Calculated properties

## Au₁₅AgSn₄ (space group P4/mmm), on the lattice of Pd15AgSn4
PBEsol results
incompressibility: 300 GPa

## SiC, Ta migration by the interstitial mechanism, 3C, charge +4, unpaired electrons: 1
r²SCAN results
remark: this method missed its lab check
3D migration barrier: 2.41 eV

## Ba₅Se₄S (001) (space group Immm), a half-occupied layer of BaSe termination above BaSe and BaS, from the bulk band edges
r2SCAN+rVV10 results
E_vac − E_VBM: 4.63 eV

## TiCr₃C₂N₂ (space group C2/m)
PBEsol+DMFT results
maximum long-time d-shell magnetic moment in the paramagnetic phase: 0.314 μB
maximum instantaneous local moment of a d shell: 1.917 μB
quasiparticle mass renormalization: 1.398

## Cs₁₅NaPd₈I₁₆Cl₃₂ (101) (space group Imm2)
r²SCAN results
surface energy σ: 0.11 J m⁻²

## AlB2-type ScB₂, -1.6% biaxial strain in the (0001) plane
PET-OMat-S (machine-learned potential) results
lowest q = 0 optical phonon frequency ν_opt (minus sign if imaginary): 412.8 cm^-1

## La2ZnFeO6 (space group R-3)
r2SCAN+U results
vibrational free energy at 50 K: 52 meV per atom
vibrational free energy at 100 K: 49 meV per atom
vibrational free energy at 200 K: 37 meV per atom
vibrational free energy at 298 K: 16 meV per atom
vibrational free energy at 600 K: -86 meV per atom
vibrational free energy at 1000 K: -280 meV per atom

## W3Au (space group Pm-3n)
r2SCAN+SOC results
remark: doubtful
DOS within ~0.2 eV of EF: 0.647 states/eV per atom

## LiYbPb (space group P6̄m2)
r²SCAN results
shear modulus μ: 34.2 GPa
tensile modulus: 79.2 GPa
ν: 0.16
D_calc: 8.69 g cm⁻³
bulk modulus −V(∂P/∂V): 38.5 GPa
AU: 0.03

## Ti₂Mn₂CoRhGe₂ (space group P4̄m2)
r²SCAN results
ratio of bulk modulus to shear modulus: 1.77
longitudinal sound velocity: 6.78 km s⁻¹
transverse acoustic velocity: 3.85 km s⁻¹
average speed of sound: 4.28 km s⁻¹
θ_Debye: 548 K
minimum lattice thermal conductivity: 1.5 W/m-K

## FeSbO₄ (space group Cmmm)
HSE06 results
calculated energy band gap: 3.23 eV

## La₃Ir₈In (space group R3m)
r²SCAN results
average interband dielectric loss factor ε″ over the 800–2500 nm band: 55

## C17H12N2O (space group P-1)
r2SCAN+rVV10 shifted to the HSE06 gap results
refractive index at 589 nm for light polarized almost perpendicular to the bc plane: 1.72
index of refraction at 47° to the b-axis for a wavelength of 589 nm: 1.84
refractive index at 589 nm at 36° to the c axis: 2.56

## Y₈P₃Te₄Se (space group R3̄m)
r2SCAN+rVV10 results
volume per atom: 25.9 Å^3/atom

## Pr2Ti2O7 (space group P21)
r²SCAN results
11 component of the elastic stiffness tensor in Voigt notation: 311 GPa
12 component of the elastic stiffness tensor in Voigt notation: 149 GPa
13 component of the elastic stiffness tensor in Voigt notation: 111 GPa
22 component of the elastic stiffness tensor in Voigt notation: 267 GPa
23 component of the elastic stiffness tensor in Voigt notation: 80.5 GPa
33 component of the elastic stiffness tensor in Voigt notation: 198 GPa

## LuSc₃Mn₄Si₄ (space group Pm)
r²SCAN results
formation enthalpy: -0.67 eV per atom